{"formula": "VPd12Bi3", "sg": "P4/mmm", "xc": "r2SCAN", "plasma frequency ωp [eV]": 2.69, "Fermi velocity vF (rms) [×10⁵ m/s]": 2.99, "ρ·λ [×10⁻¹⁶ Ω m²]": 23.1, "minimum plasma energy ħω_p [eV]": 2.17, "maximum plasma frequency [eV]": 2.91, "product of resistivity and electron mean free path along the most favourable axis [×10⁻¹⁶ Ω m²]": 20.3}
{"formula": "orthorhombic C5H9N2O8Y", "sg": "#20", "xc": "r2SCAN", "remark": "signs depend on the cell's orientation", "nonlinear optical coefficient d14 [pm/V]": -0.29}
{"formula": "phosphorene/PtSe2 van der Waals heterostructure", "xc": "r²SCAN+rVV10 with HSE06 band edges", "conduction-band edge of phosphorene above that of PtSe2 [eV]": 0.229}
{"formula": "monoclinic CeN3PuSr", "sg": "#11", "xc": "HSE06", "calculated VBM–CBM gap [eV]": 0.92}
{"formula": "CaAl2O(BO3)2", "sg": "R-3c", "case": "O vacancy, site 6a at 0 0 0.25", "xc": "r²SCAN with HSE06 band edges", "remark": "further charges may be stable", "zero-phonon line (ZPL) for electron capture at q = +1 [eV]": 4.10, "relaxation energy for electron capture in charge state +1 [eV]": 1.57, "mean phonon energy ħω for electron capture at q = +1 [meV]": 72, "lower-bound estimate of the Huang–Rhys parameter S for electron trapping in charge state +1": 21.9, "classical barrier height Eb for radiationless electron capture at defect charge +1 [eV]": 1.01, "free-to-bound emission peak (radiative electron capture, initial q = +1) [eV]": 2.52}
{"formula": "MoGaO4", "sg": "I41md", "xc": "r2SCAN", "ΔEf [eV atom⁻¹]": -2.03}
{"formula": "tetragonal CsF5K2Pd", "sg": "#127", "case": "free holes", "xc": "HSE06 + SOC", "remark": "The holes are so heavy that they may hop rather than move in bands, which the calculation assumes", "maximum power factor per unit relaxation time (PF/τ) at room temperature [×10¹⁰ W/(m K² s)]": 5.1, "maximum power factor per unit relaxation time (PF/τ) at 600 K [×10¹⁰ W/(m K² s)]": 3.5, "maximum power factor per unit relaxation time (PF/τ) at 900 K [×10¹⁰ W/(m K² s)]": 2.8}
{"formula": "tetragonal B2FeMnY", "sg": "#119", "xc": "r²SCAN + SOC", "Fe orbital magnetic moment (spin quantization axis along c) [μB]": 0.041}
{"formula": "BaCo4InO7", "sg": "P1", "xc": "r²SCAN+U", "vibrational Helmholtz energy A_vib at 50 K [meV per atom]": 56, "vibrational Helmholtz energy A_vib at 100 K [meV per atom]": 53, "vibrational Helmholtz energy A_vib at 200 K [meV per atom]": 40, "vibrational Helmholtz energy A_vib at 298 K [meV per atom]": 19, "vibrational Helmholtz energy A_vib at 600 K [meV per atom]": -84, "vibrational Helmholtz energy A_vib at 1000 K [meV per atom]": -277}
{"formula": "CaWF5", "sg": "P21/c", "xc": "r²SCAN+U", "saturation magnetization [T]": 0.32}
{"formula": "trigonal BaPb2Te3", "sg": "#164", "case": "in the BaSn2Te3 lattice", "xc": "PET-OMAD-S (machine-learned potential)", "lowest optical phonon frequency at Γ (imaginary shown as negative) [cm⁻¹]": 48.14}
{"formula": "triclinic DyPSe4", "sg": "#2", "xc": "HSE06", "remark": "4f levels left out", "calculated smallest direct band-gap energy Eg,dir [eV]": 2.04}
{"formula": "MgHgTe2", "sg": "I-42d", "xc": "r²SCAN+rVV10", "mh (∥ ab) [m₀]": 0.71, "c-axis hole effective mass [m₀]": 0.71}
{"formula": "monoclinic Al2Cu3GaSe6", "sg": "#5", "case": "N on the Se site, 4c site (0.08, 0.38, 0.67), most favorable growth conditions for this defect", "xc": "r²SCAN with HSE06 band edges", "defect formation energy at the valence band maximum (q = 0) [eV]": 2.90, "defect formation energy at the valence band maximum (q = -1) [eV]": 2.98}
{"formula": "monoclinic O7Rb2W2", "sg": "#14", "xc": "r2SCAN", "wavenumber of the most intense infrared band [cm⁻¹]": 732, "intensity of the strongest IR band [km/mol]": 3102, "combined IR intensity of all vibrational modes [km/mol]": 11809, "highest LO frequency of the IR-active modes [cm⁻¹]": 921}
{"formula": "monoclinic CaO8S2Zn", "sg": "#12", "case": "n-type carriers", "xc": "r²SCAN + SOC", "thermopower S with 1e+18 carriers/cm³ at room temperature [uV/K]": -416, "thermopower S with 1e+19 carriers/cm³ at room temperature [uV/K]": -225, "thermopower S with 1e+20 carriers/cm³ at room temperature [uV/K]": -75}
{"formula": "RbCeBeSe3", "sg": "P21/m", "xc": "r²SCAN+rVV10", "absolute value of the nuclear quadrupole coupling constant of beryllium [MHz]": 0.455, "highest Be NQR frequency [MHz]": 0.230}
{"formula": "Bi5O7(NO3)", "sg": "P21/c", "case": "interstitial H, in equilibrium with the phases into which the crystal would decompose", "xc": "r²SCAN with HSE06 band edges", "defect formation energy at the valence band maximum (q = +1) [eV]": -1.24, "defect formation energy at the valence band maximum (q = -1) [eV]": 5.26}
{"formula": "monoclinic GeO4Pt", "sg": "#12", "case": "free holes", "xc": "HSE06 + SOC", "thermopower S with 1e+18 carriers/cm³ at 900 K [uV/K]": 847, "thermopower S with 1e+19 carriers/cm³ at 900 K [uV/K]": 648, "thermopower S with 1e+20 carriers/cm³ at 900 K [uV/K]": 450, "thermopower S with 1e+21 carriers/cm³ at 900 K [uV/K]": 254}
{"formula": "hexagonal F6Rb2Th", "sg": "#189", "case": "Rb interstitial", "xc": "r²SCAN with HSE06 band edges", "remark": "further charges may be stable", "number of unpaired electrons in the +1 charge state": 0.00, "number of unpaired electrons in the 0 charge state": 1}
{"formula": "rhombohedral FeO6Sr3Y", "sg": "#167", "case": "at 300 kelvin", "xc": "r²SCAN+U", "phonon frequency below which 50% of the heat is carried [cm⁻¹]": 71, "phonon frequency below which 90% of the heat is carried [cm⁻¹]": 223}
{"formula": "In2Al5As6Sb", "sg": "R3m", "case": "-2.25% biaxial strain in the (0001) plane, other dimensions held", "xc": "HSE06", "remark": "doubtful: the gap is so narrow that the bands may be crossed or inverted", "calculated direct gap Eg,dir [eV]": 0.379}
{"formula": "trigonal InSiTe3", "sg": "#162", "case": "n-type carriers", "xc": "HSE06 + SOC", "thermopower S with 1e+18 carriers/cm³ at 900 K [uV/K]": -437, "thermopower S with 1e+19 carriers/cm³ at 900 K [uV/K]": -420, "thermopower S with 1e+20 carriers/cm³ at 900 K [uV/K]": -233, "thermopower S with 1e+21 carriers/cm³ at 900 K [uV/K]": -84}
{"formula": "CdPSe3/MoSe2 van der Waals heterostructure", "xc": "HSE06 with r²SCAN's spin-orbit shift", "calculated energy gap of MoSe2 [eV]": 1.795, "calculated energy gap of CdPSe3 [eV]": 2.368}